{"compound": "AlTl₂KF₆", "space_group": "#225", "method": "r2SCAN", "dE_g/dP [meV/GPa]": -7.7, "calculated volume deformation potential of the band gap a_V [eV]": 0.38, "calculated rate of change of the minimum vertical gap with the natural logarithm of volume [eV]": 0.38, "bulk modulus [GPa]": 48.9}
{"compound": "MnP-type FeP", "space_group": "Pnma", "system": "double counting: fixed, kelvin: 600", "method": "r2SCAN+DMFT at 600 K with a fixed double counting", "percentage of magnetic-ion-derived states at the poorer edge of the DMFT gap E_g, reported as 0 if E_g is zero or set by a wide band [%]": 0.00}
{"compound": "In₂Pd₃Ba", "space_group": "#63", "method": "r2SCAN", "bare plasma frequency ω_pl [eV]": 3.42, "RMS Fermi velocity [×10⁵ m/s]": 5.79, "bulk resistivity × electron mean free path [×10⁻¹⁶ Ω m²]": 25.7, "smallest intraband plasma frequency [eV]": 2.68, "ω_p,max [eV]": 3.91, "figure of merit ρλ along the optimal transport axis [×10⁻¹⁶ Ω m²]": 20.6}
{"compound": "SiGe(001)–LaRh₂ interface", "method": "r2SCAN with HSE06 band edges", "remark": "this method failed its lab check", "n-type barrier height [eV]": 0.41, "p-type barrier height [eV]": 0.62}
{"compound": "OsMoV₂", "space_group": "#225", "method": "r2SCAN", "degree of current spin polarization (negative when minority-spin dominated) [%]": 0.00, "ħω_p (minimum over directions) [eV]": 3.83, "maximum directional plasma frequency ω_p,max [eV]": 3.83, "resistivity–MFP product [10⁻¹⁶ Ω m²]": 17.3, "resistivity × electron MFP, best axis [10⁻¹⁶ Ω m²]": 17.3, "ρ_0λ along the worst transport axis [10⁻¹⁶ Ω m²]": 17.3}
{"compound": "CoSi gate on a-HfO₂", "method": "r2SCAN with HSE06 band edges", "remark": "a learned potential made the glass; doubtful", "p-type barrier height [eV]": 3.819}
{"compound": "In₂PtPd₆", "space_group": "#69", "method": "r2SCAN", "mean imaginary dielectric constant ε₂ due to interband transitions at wavelengths of 800 to 2500 nm": 33}
{"compound": "amorphous Ta1O1.52N0.65 on 4H-SiC", "method": "r2SCAN with hybrid band edges", "remark": "a learned potential made the glass; this method failed a lab check: barrier for electrons", "electron barrier height [eV]": -0.28}
{"compound": "SnBaS₃", "space_group": "#62", "method": "r2SCAN+rVV10 shifted to the HSE06 gap", "n(0)": 2.59, "ε_∞": 6.69, "refractive index at 589 nm": 2.89, "optical anisotropy Δn in the long-wavelength limit": 0.095, "birefringence (λ = 589 nm)": 0.295, "direct absorption edge (α = 1 μm⁻¹) [eV]": 2.08}
{"compound": "β-boric oxide", "space_group": "#36", "system": "(110) surface plane, BO-terminated, with O beneath", "method": "r2SCAN", "surface energy per unit area [J/m²]": 0.6, "measured": "B2O3 (phase not stated): mean surface energy = 0.096 J/m² (solid)"}
{"compound": "Ti8C2N", "space_group": "C2/m", "method": "r2SCAN", "volume [Å³ per atom]": 14}
{"compound": "In₂Zn₂Ag₅", "space_group": "#2", "method": "r2SCAN", "heat of formation [eV per atom]": 0.0}
{"compound": "AlMg₂Si", "space_group": "#11", "method": "r2SCAN", "ε_2 at 3 eV excluding the intraband (Drude) term": 24, "ε_2 at 5 eV excluding the intraband (Drude) term": 4.0}
{"compound": "monolayer YOBr stacked on monolayer HfS₃", "method": "HSE06 with r2SCAN's spin-orbit shift", "calculated band gap of HfS₃ [eV]": 1.94, "calculated band gap of YOBr [eV]": 5.89}
{"compound": "ZrLi₂GeS₄", "space_group": "#10", "method": "r2SCAN", "m_e* along b [m0]": 0.30, "effective mass of electrons in the [101] direction [m0]": 0.66, "effective mass of electrons in the [101̄] direction [m0]": 6.5}
{"compound": "C15 Fe₂Gd", "space_group": "#227", "method": "AM05", "volume [Å³ per atom]": 15}
{"compound": "ordered Sr₀.₅Ca₀.₅Ir₂Ge₂", "space_group": "#65", "system": "+0.5% biaxial strain in the (001) plane", "method": "PBEsol", "lowest zone-centre optic mode frequency (negative when imaginary) [1/cm]": 75.43}
{"compound": "Ga₅AgSe₈", "space_group": "#5", "method": "r2SCAN", "modulus of rigidity (G) [GPa]": 22.3, "Young modulus [GPa]": 56.6, "Poisson's ratio ν": 0.27, "density [g/cm3]": 5.18, "bulk modulus [GPa]": 40.5, "universal anisotropy index (5G_V/G_R + K_V/K_R − 6)": 0.76}
{"compound": "Al₁₀FeMn", "space_group": "#149", "system": "double counting: fixed, bands: pbesol, kelvin: 600", "method": "PBEsol+DMFT at 600 K with a fixed double counting", "percentage of magnetic-ion-derived states at the poorer edge of the DMFT gap E_g, reported as 0 if E_g is zero or set by a wide band [%]": 0.00}
{"compound": "Tl₃SCl", "space_group": "#12", "method": "r2SCAN+rVV10 shifted to the HSE06 gap", "calculated E_onset − E_g [eV]": 0.98, "direct absorption edge (α = 10 μm⁻¹) [eV]": 2.03, "direct absorption coefficient at 589 nm [per μm]": 11, "theoretical maximum power conversion efficiency of a 0.5 μm thick solar cell from direct absorption [%]": 7.3}
{"compound": "amorphous Y36Zr35La29 oxide", "method": "r2SCAN+rVV10", "remark": "a learned potential made the glass", "ion-clamped dielectric constant": 4.27, "static dielectric constant κ": 22.5}
{"compound": "Pt₂Co", "space_group": "#71", "method": "r2SCAN + SOC", "magnetic anisotropy energy density [MJ/m³]": 4.71, "magnetic hardness parameter √(K/(μ₀M_s²))": 3.15, "upper limit of the energy product [kJ/m³]": 119, "spin contribution to the magnetization [T]": 0.77}
{"compound": "InRh₅Sc₂Ge₂", "space_group": "#127", "method": "r2SCAN", "Fermi-level density of states [per eV per atom]": 0.32}
{"compound": "Ga₂YGe₂", "space_group": "#164", "method": "r2SCAN", "remark": "metallic, and in good metals electrons carry most of the heat", "electronic thermal conductivity from the Wiedemann–Franz law at 300 K [W/(m·K)]": 30, "bulk/shear modulus ratio": 2.19, "longitudinal elastic wave velocity (v_l) [km s⁻¹]": 4.46, "transverse speed of sound [km s⁻¹]": 2.37, "average elastic wave velocity v_m [km s⁻¹]": 2.65, "θ_D [K]": 286, "glass limit of κ_lat [W/(m·K)]": 0.67}